Calculated properties

According to r2SCAN, Al5N2Sb2P (Cm) has a unit cell volume (20 atoms) of 362.0 Å³.
According to PBEsol, NbMoNi3Al3 (Pmm2) has a unit cell volume of 105.9 Å³, a number of atoms in the cell of 8 and a volume per atom of 13.24 Å³.
According to r2SCAN, RbCeHgO3 (P-1) has a unit cell volume (24 atoms) of 475.4 Å³.
According to PBEsol, ordered In0.8Ga0.2P0.4Sb0.6 (R3m) has a unit cell volume (hexagonal axes) of 887.5 Å³ and a number of atoms in the cell of 30.
At the r²SCAN+rVV10 level, Y5Sn2Sb2 (Cmce) shows a unit cell volume of 1013 Å³ and a number of atoms in the cell of 36.
According to r2SCAN, ordered Hf0.25Zr0.25Ti0.5O2 (P2) has a unit cell volume of 135.5 Å³ and a number of atoms in the cell of 12.
According to PBEsol, Pt2GeSi (Pmc2_1) has a unit cell volume of 124.6 Å³ and a number of formula units Z of 2.
According to PET-OMat-S (machine-learned potential), L12 AgPt3 (Pm-3m) has a unit cell volume of 63.92 Å³ and a number of atoms in the cell of 4.
According to r2SCAN, In3Ga2B2Bi7 (R3m) has a unit cell volume (hexagonal axes) of 1325 Å³ and a number of atoms in the cell of 42.
According to PBE, TaIrO4 (Cmmm) has a unit cell volume (Z = 2) of 139.0 Å³ and a volume per atom of 11.58 Å³.
According to r2SCAN, CsK2Au3Br6 (C2/m) has a unit cell volume (24 atoms) of 1157 Å³.
At the vdW-DF3-opt2 level, SrK2S2 (P-3m1) shows a unit cell volume (5 atoms) of 146.9 Å³ and a volume per atom of 29.38 Å³.
At the r²SCAN+rVV10 level, Zr4FeNiAs2 (Pm) shows a unit cell volume of 140.3 Å³ and a number of formula units Z of 1.
At the PBEsol level, ordered Si0.5Ge0.5 (P2_1) shows a unit cell volume (12 atoms) of 228.2 Å³.
According to PET-OMat-S (machine-learned potential), AlGa2Si3P3 (Cm) has a unit cell volume (36 atoms) of 747.3 Å³.
At the MS2 level, ZrGeTe4 (Cmc2_1) shows a unit cell volume of 713.0 Å³ and a number of formula units Z of 4.